Computed values

SrPo (Fm-3m) / DFT (r2SCAN) / volume of the unit cell (Z = 4): 322.4 Å³ / volume per atom: 40.31 Å³
ScCuAsI (P-3m1) / DFT (r2SCAN) / volume of the unit cell (Z = 2): 190.6 Å³
Al2Ti8N7 (R-3m) / DFT (r2SCAN) / volume of the unit cell (hexagonal axes): 550.8 Å³ / number of formula units Z: 3
Cr7Ag6O14 (R-3) / PBE+U / volume of the unit cell (hexagonal axes, 81 atoms): 972.8 Å³
LuNbO4 (P-4m2) / SevenNet-l3i5 (machine-learned potential) / volume of the unit cell (6 atoms): 67.88 Å³
TiAgAl3 (P3m1) / DFT (PBEsol) / volume of the unit cell (5 atoms): 88.94 Å³ / volume per atom: 17.79 Å³
SrCa2Ru4Si4 (I4mm) / DFT (r2SCAN) / volume of the unit cell: 426.4 Å³ / number of formula units Z: 2 / volume per atom: 19.38 Å³
AgCu2Co (P-6m2) / DFT (PBEsol) / volume of the unit cell (4 atoms): 50.51 Å³ / volume per atom: 12.63 Å³
Na4Si3Ge (Pmm2) / PET-OMAD-S (machine-learned potential) / volume of the unit cell: 188.7 Å³ / number of formula units Z: 1 / volume per atom: 23.58 Å³
MnFeCo3Ni3 (P-4m2) / MEAM (force field) / volume of the unit cell (Z = 1): 90.27 Å³
Sr3Ag4Au2 (C2/m) / DFT (r2SCAN) / volume of the unit cell: 468.7 Å³ / number of formula units Z: 2 / volume per atom: 26.04 Å³
Ra3CeSe7 (Imm2) / r2SCAN+rVV10 / volume of the unit cell (22 atoms): 719.2 Å³ / volume per atom: 32.69 Å³
Mn3Si (Pm-3m) / PET-OMat-S (machine-learned potential) / volume of the unit cell: 46.65 Å³ / number of formula units Z: 1
β-gallium oxyhydroxide / DFT (r2SCAN) / volume of the unit cell: 63.04 Å³ / number of formula units Z: 2 / volume per atom: 7.880 Å³
Au3Ge (Pmmn) / DFT (PBEsol) / volume of the unit cell (Z = 2): 137.8 Å³ / volume per atom: 17.23 Å³
CdZnSeTe (P3m1) / DFT (r2SCAN) / volume of the unit cell: 115.0 Å³ / number of atoms in the cell: 4
RbSb(BO3)2 (R-3) / DFT (r2SCAN) / volume of the unit cell (hexagonal axes, Z = 3): 403.5 Å³ / volume per atom: 13.45 Å³
erbium(III) chloride (C2/m) / LAK / volume of the unit cell: 479.0 Å³ / number of formula units Z: 4
NbCu (Pmmn) / PET-MAD-S 1.6 (machine-learned potential) (remark: doubtful: it relaxed to a cell whose proportions differ from the given one's by over 8%) / volume of the unit cell: 60.79 Å³ / number of atoms in the cell: 4
Mg2Ir2Ga (I4/mmm) / DFT (r2SCAN) / volume of the unit cell (10 atoms): 155.0 Å³ / volume per atom: 15.50 Å³
calcite-type ferrous carbonate / B3LYP / volume of the unit cell (hexagonal axes, 30 atoms): 302.1 Å³
GdFeB4 (Pbam) / DFT (r2SCAN) / volume of the unit cell: 234.2 Å³ / number of atoms in the cell: 24
PdTaNbSe6 (Cm) / rVV10 / volume of the unit cell (Z = 2): 414.2 Å³
Ca3Au2Si3 (Cmcm) / DFT (r2SCAN) / volume of the unit cell (32 atoms): 708.5 Å³
C15 ScNi2 / DFT (PBE) / volume of the unit cell: 330.7 Å³ / number of formula units Z: 8
Hg3Zn3S5Se (P3m1) / Stillinger-Weber (force field) / volume of the unit cell: 273.4 Å³ / number of atoms in the cell: 12
KGdSeS (P2/m) / DFT (PBEsol) / volume of the unit cell: 217.6 Å³ / number of formula units Z: 2 / volume per atom: 27.20 Å³
BaAu2S2 (I41/amd) / r2SCAN+rVV10 / volume of the unit cell (20 atoms): 526.0 Å³
In4PSb3 (Pmm2) / DFT (PBEsol) / volume of the unit cell: 256.9 Å³ / number of formula units Z: 1 / volume per atom: 32.11 Å³
Pd5Se (C2/m) / DFT (r2SCAN) / volume of the unit cell (12 atoms): 184.6 Å³
SrCu2O2 (I41/amd) / rigid-ion Morse (force field) (remark: doubtful: it relaxed to a cell whose proportions differ from the given one's by over 8%) / volume of the unit cell: 273.3 Å³ / number of atoms in the cell: 20
ordered Ag2Ga2.5Al0.5 (P2/m) / DFT (r2SCAN) / volume of the unit cell: 171.8 Å³ / number of atoms in the cell: 10